DFT results

With HSE06 hybrid DFT, we obtain for antimony sulfide (Sb2S3) (C2/m, monoclinic) a computed minimum direct band gap of 1.61 eV, a computed band gap with SOC of 1.56 eV and a computed direct band gap with SOC of 1.56 eV. As measured, Sb2S3 (Pnma) has a smallest direct gap of 1.72 eV (single crystal, optical absorption) and a band gap of 1.7 eV (0 K). Calculations on a nitrogen atom occupying an oxygen lattice site in post-aragonite barium carbonate (Wyckoff site 4e at 0.25, 0.55, 0.63, growth conditions giving the lowest defect formation energy) with r²SCAN with HSE06 band edges yield a defect formation energy at mid-gap of 1.68 eV. Calculations on ordered In0.75Ga0.25Te0.25Se0.75 (Pm, monoclinic) with optB88-vdW yield a harmonic average of the effective mass of holes over crystal directions of 0.553 m_0. Calculations on 2H-AgNiO2 (P63/mmc) with r²SCAN+U yield a computed bandgap of 0.0 eV. With r²SCAN+rVV10, we obtain for PaScTe4 (P2/m, monoclinic) an energy above the ground-state hull of 26 meV atom⁻¹, a cohesive energy (E_coh) of 4.65 eV per atom, a theoretical density of 6.36 g cm⁻³ and a formation energy with SOC of -1.147 eV per atom. With r²SCAN+U, we obtain for 2H-silver ferrite a MFP above which phonons contribute half of κL at room temperature from the Boltzmann transport equation with r²SCAN+U of 58.2 nm and a Γ_4ph/Γ_total of heat-carrying phonons at room temperature (r2SCAN+U, BTE) of 15.4 %. Calculations on CaMgPt2Al2 (P-3m1) with r2SCAN meta-GGA yield an incompressibility of 80 GPa. With r2SCAN meta-GGA, we obtain for ordered Ba0.8Ca0.2ZrO3 (P4/mmm, tetragonal) a stiffness matrix element C11 of 320 GPa, a stiffness matrix element C12 of 87.4 GPa, a stiffness matrix element C13 of 83.0 GPa, a stiffness matrix element C33 of 324 GPa, a stiffness matrix element C44 of 73.2 GPa and a stiffness matrix element C66 of 87.3 GPa. With r²SCAN+rVV10, we obtain for Cs6SI2Br2 (C2/m) a mean Bader charge on cesium atoms of 0.80 e, a mean Bader charge on sulfur atoms of -1.49 e, a mean Bader charge on iodine atoms of -0.83 e and a mean Bader charge on bromine atoms of -0.84 e. Calculations on TiNiSi-type SnPtLa with r2SCAN meta-GGA yield a lanthanum 5d density of states at the Fermi energy per eV per lanthanum atom of 0.72, a lanthanum 4f density of states at the Fermi energy per eV per lanthanum atom of 0.11, a platinum 5d density of states at the Fermi energy per eV per platinum atom of 0.30, a tin 5s density of states at the Fermi energy per eV per tin atom of 0.039 and a tin 5p density of states at the Fermi energy per eV per tin atom of 0.67. With r²SCAN+rVV10, we obtain for Li2TlPdBr6 (P-1) a cell volume per atom of 28 Å^3/atom. With HSE06 hybrid DFT, we obtain for V6Ca10O25 (P-3, trigonal) a computed minimum direct band gap of 4.01 eV and a computed band gap with SOC of 3.99 eV. Calculations on Yb3Zn11 (Immm) with r2SCAN meta-GGA yield a CIE L* of 84, a redness (a*) of 3, a color parameter b* of 2 and a CIELAB chroma C* of 4. With r2SCAN meta-GGA, we obtain for AlNb5HfN7 (I4mm, tetragonal) a formation energy of -1.3 eV per atom. Calculations on Rb2KYBr6 (P21/c) with r²SCAN+rVV10 yield a Rb-site Vzz of -1.72 ×10²¹ V/m², a quadrupole asymmetry parameter for rubidium of 0.49, a Rb quadrupolar coupling constant CQ (absolute value) of 5.55 MHz, a position of the highest-frequency peak in the rubidium NQR spectrum of 2.88 MHz, a K-site Vzz of 0.56 ×10²¹ V/m² and a quadrupole asymmetry parameter for potassium of 0.30. Calculations on nitronium hexafluoroantimonate ((NO2)SbF6) (Cmmm, orthorhombic) with r²SCAN+rVV10 yield a Sb-site Vzz of -3.39 ×10²¹ V/m², a quadrupole asymmetry parameter for antimony of 0.69, a Sb quadrupolar coupling constant CQ (absolute value) of 44.5 MHz, a position of the highest-frequency peak in the antimony NQR spectrum of 12.4 MHz, a N-site Vzz of 0.39 ×10²¹ V/m² and a quadrupole asymmetry parameter for nitrogen of 0.81.